First-principles data

Calculations on an oxygen vacancy in orthorhombic Nb$_{2}$O$_{2}$(SO$_{4}$)$_{3}$ (#33) (at (0.12, 0.65, 0.23), Wyckoff 4a) with r²SCAN with HSE06 band edges yield a (2+/+) double donor level above the valence band of 2.59 eV, a (2+/+) double donor level below the conduction band of 2.16 eV, a (+/0) donor level above the valence band of 3.63 eV and a (+/0) donor level below the conduction band of 1.12 eV.

With DD-RSH-CAM, we obtain for tin replacing antimony in triclinic Sb$_{8}$Se$_{3}$S$_{9}$ (#2) (2i site at (0.14, 0.82, 0.53)) a (+/-) transition level above the valence band of 0.58 eV and a (+/-) transition level below the conduction band of 1.08 eV.

With r²SCAN with HSE06 band edges, we obtain for chlorine replacing oxygen in orthorhombic Bi$_{2}$GeO$_{5}$ (#36) (crystallographic site 8b, atomic coordinates (0.1, 0.17, 0.41)) a (+/-) transition level above the valence band of 2.63 eV and a (+/-) transition level below the conduction band of 1.13 eV.

With r²SCAN with HSE06 band edges, we obtain for germanium replacing antimony in rhombohedral cesium hexafluoroantimonate (#148) (remark: further charges may be stable) a (0/-) acceptor level above the valence band of 4.31 eV and a (0/-) acceptor level below the conduction band of 3.54 eV.

With r²SCAN+rVV10 with HSE06 band edges, we obtain for a silver vacancy in monoclinic silver tetrachloroaurate (#15) (remark: further charges may be stable) a (0/-) acceptor level above the valence band of 0.87 eV and a (0/-) acceptor level below the conduction band of 0.91 eV.

Calculations on an oxygen vacancy in cubic SnTe$_{3}$O$_{8}$ (#206) (16c (0.17, 0.17, 0.17)) with DD-RSH-CAM (remark: further charges may be stable) yield a (2+/0) transition level above the valence band of 3.41 eV and a (2+/0) transition level below the conduction band of 2.40 eV.

With HSE06, we obtain for aluminum replacing germanium in orthorhombic copper cadmium germanium selenide a (0/-) acceptor level above the valence band of 0.05 eV and a (0/-) acceptor level below the conduction band of 0.89 eV.

Calculations on interstitial Y in YF3 (P-3c1) with HSE06 yield a (0/-) acceptor level above the valence band of 8.62 eV and a (0/-) acceptor level below the conduction band of 1.40 eV.

With r2SCAN, we obtain for W on Hf's site next to a vacancy of Hf in HfZrO4 (Pc) (an ordered alloy) (remark: W_Hf–v_Hf(-4) may not be converged; W_Hf–v_Hf can rearrange into a lower defect; a level of W_Hf–v_Hf may be missing) a (3-/4-) transition level above the valence band of 3.55 eV.

Calculations on scandium replacing zinc in orthorhombic ZnInAlO$_{4}$ (#63) with r²SCAN with HSE06 band edges (remark: further charges may be stable) yield a (+/0) donor level above the valence band of 3.30 eV and a (+/0) donor level below the conduction band of 0.03 eV.

With HSE06, we obtain for hydrogen at an interstitial site in monoclinic Sr$_{6}$Y$_{2}$Al$_{4}$O$_{15}$ (#5) a (+/-) transition level above the valence band of 3.87 eV and a (+/-) transition level below the conduction band of 1.85 eV.

Calculations on Pb on Bi's site in Bi2MgO4 (C2/m) with HSE06 (remark: further charges may be stable) yield a (+/-) transition level above the valence band of 0.97 eV and a (+/-) transition level below the conduction band of 2.26 eV.

With HSE06, we obtain for aluminum replacing germanium in tetragonal magnesium germanium nitride (#122) (remark: further charges may be stable) a (0/-) acceptor level above the valence band of 0.55 eV and a (0/-) acceptor level below the conduction band of 3.41 eV.

With HSE06, we obtain for strontium replacing silver in trigonal Ag$_{2}$ScInO$_{4}$ (#164) a (+/0) donor level above the valence band of 2.13 eV and a (+/0) donor level below the conduction band of 0.05 eV.

With r²SCAN with HSE06 band edges, we obtain for hydrogen at an interstitial site in monoclinic InAl$_{2}$P$_{3}$ (#9) a (+/-) transition level above the valence band of 1.38 eV and a (+/-) transition level below the conduction band of 0.94 eV.

With r²SCAN with HSE06 band edges, we obtain for a hydrogen vacancy in hexagonal LiMg$_{2}$RuH$_{7}$ (#194) (2c site (1/3, 2/3, 0.25)) (remark: further charges may be stable) a (+/0) donor level above the valence band of 3.38 eV, a (+/0) donor level below the conduction band of 1.17 eV, a (0/-) acceptor level above the valence band of 3.68 eV and a (0/-) acceptor level below the conduction band of 0.86 eV.